Calculated properties

Ca2In3MnS8 in R-3m, rhombohedral by PBEsol → unit cell volume (hexagonal axes, 42 atoms) 981.3 Å³